Formula	Space group	Case	Method	Remark	Result
strontium hafnium oxide	#62	at 300 kelvin	r²SCAN	-	frequency below which phonons contribute 50% of κL 70 cm-1; frequency below which phonons contribute 90% of κL 310 cm-1
Hf2PtS3Se3	#156	-	r2SCAN+rVV10	-	lowest zone-centre optic mode frequency (negative when imaginary) 20.51 cm-1
ScAlN2	Pmc21	Al vacancy	r2SCAN with HSE06 band edges	-	number of singly occupied orbitals in the +3 charge state 0.00; number of singly occupied orbitals in the +1 charge state 2; number of singly occupied orbitals in the 0 charge state 1; number of singly occupied orbitals in the -1 charge state 0.00; number of singly occupied orbitals in the -2 charge state 1; number of singly occupied orbitals in the -3 charge state 0.00
BaAu2O4	I41/a	Cl on O's site, in equilibrium with the phases into which the crystal would decompose	r2SCAN with HSE06 band edges	further charges may be stable	E_f(q = +1, EF = E_VBM) 1.34 eV; E_f(q = 0, EF = E_VBM) 3.49 eV
LGBO	#14	at 300 kelvin	r²SCAN	-	lattice thermal conductivity κL in the a direction 1.6 W/(m·K); lattice thermal conductivity along [010] 2.1 W/(m·K); lattice thermal conductivity along the c axis 1.8 W/(m·K)
hexagonal rubidium trifluorozincate	#194	-	HSE	-	calculated Eg (direct) 6.74 eV; calculated band-gap energy (incl. SOC) 6.73 eV
Cs2NaOs3O12	#166	-	r²SCAN	-	heat of formation -1.4 eV atom⁻¹
BaGa2S2Se2	#66	-	PET-OMAD-S (machine-learned potential)	without LO-TO splitting	highest optical phonon frequency at Γ 358 cm-1
YAu4Sn	P4/mmm	(110) surface, 10.3 Å film	r²SCAN	-	DOS near EF (about ±0.2 eV) 0.356 states/eV per atom
Na2Zn3(SeO3)4	#15	structure from r2SCAN relaxation	LAK	-	calculated Eg (direct) 4.28 eV
VCu3	#225	-	HSE	-	lowest zone-centre optic mode frequency (negative when imaginary) 176.5 cm-1
Ba3NBr3	#12	-	r2SCAN+rVV10 shifted to the HSE06 gap	-	calculated energy difference ΔE (absorption onset minus band gap) 0.44 eV; absorption threshold for vertical transitions at α = 10 μm⁻¹ 3.60 eV; direct contribution to the absorption coefficient at 589 nm 0.00 per μm; theoretical maximum power conversion efficiency of a 0.5 μm thick solar cell from direct absorption 5.1 %
Ca2ZnNi2	#71	-	vdW-DF-cx	-	heat of formation -0.3 eV atom⁻¹
LaTiF7	#4	-	r²SCAN	-	electron self-trapping energy 1.38 eV; depth of the electron polaron state below the conduction band minimum 2.85 eV; EST (electron localised on a metal or metalloid) 1.38 eV
LaY7O12	#15	inner-shell 3d5/2 electrons of La atoms	HSE	-	EB measured from E_VBM 826.28 eV
BaMg3	#47	-	HSE	-	calculated band gap Eg 0.0 eV
a-ZrO2/crystalline Mo3YC4 interface	-	-	r²SCAN	a learned potential made the glass	Φm,vac (separated metal slab) 3.912 eV; work per unit area to separate the interface without relaxation 3.692 J/m²
Zn4TeSe3	#215	V_Zn migration, ion charge: 2, path: the easiest	HSE06 on a learned potential's paths	-	E_mig 1.05 eV
barium tetrahydroaluminate	#166	-	r²SCAN	-	energy spacing of the two uppermost valence bands 0.61 eV
Ba3SnS4	#25	-	r²SCAN	-	a 4.441 angstrom; unit cell dimension b 12.39 angstrom; unit-cell parameter c 4.566 angstrom
Sc6Rh5Al	#71	-	r²SCAN	-	spectral position of the reflectivity minimum 480 nm; R_min at the reflectivity dip 31 %
CrFe2PtN	#123	-	r²SCAN	-	volume-normalised absorption cross-section of a small spherical particle in water over 400–700 nm 16 μm²/μm³; volume-normalised absorption cross-section of a small spherical particle in water over 700–1350 nm 4.4 μm²/μm³
Lu4CuIn3	#123	(001)-plane biaxial strain: +0.8%	GGA-PBEsol	doubtful	DOS near EF (about ±0.2 eV) 0.682 states/eV per atom; strain energy 0.669 meV per atom
Th2CN	#166	-	Eliashberg theory (on r2SCAN's linear response, with PBEsol's spin-orbit correction)	-	Sommerfeld coefficient γ (r2SCAN, SOC-corrected where applicable) 8.11 mJ/(mol K²); anisotropic Migdal–Eliashberg critical temperature Tc (r²SCAN, SOC-corrected where applicable) 16.0 K; electron-phonon coupling strength 0.95; isotropic Migdal–Eliashberg critical temperature 16.1 K; r2SCAN pairing gap variation over the Fermi surface, with spin-orbit correction if any 8 %; defect-free London length λL calculated with r2SCAN, including the spin-orbit correction if any 56 nm
MgZnNI	#62	-	r²SCAN	-	energy above hull (E_hull) 2 meV per atom; cohesive energy 3.01 eV atom⁻¹; ρ 4.60 g cm⁻³; formation energy per atom including spin-orbit coupling -0.692 eV atom⁻¹
BaGaSbF	#129	neutral N_i defect, vs. pure elements, 32 atoms/cell	GGA-PBEsol	-	defect formation energy 0.9 eV
crednerite (CuMnO2)	-	-	BEEF-vdW	-	aggregate shear modulus 38.3 GPa; isotropic modulus of elasticity E 101 GPa; isotropic Poisson's ratio 0.323; elastic modulus C11 87.8 GPa; elastic modulus C12 43.5 GPa; elastic modulus C13 58.8 GPa
Zr3Fe2Si4	#12	-	r²SCAN	-	electric field gradient Vzz at Fe 4.14 ×10²¹ V/m²; quadrupole asymmetry parameter for iron 0.28
TlCrSnBr6	#149	-	r2SCAN+U+rVV10	-	magnetization M 0.0 Bohr magnetons per atom
PbSn11S24	#148	-	HSE06+D3	-	calculated band gap Eg 1.7 eV
MgTiZn	P4/nmm	-	PET-OMat-S (machine-learned potential)	-	atomic volume 18 Å³/atom
scheelite-type yttrium orthoarsenate	#88	at 600 kelvin	r²SCAN	-	cutoff frequency for 50% of the phonon heat transport in 100 nm grains 112 cm-1; cutoff frequency for 90% of the phonon heat transport in 100 nm grains 270 cm-1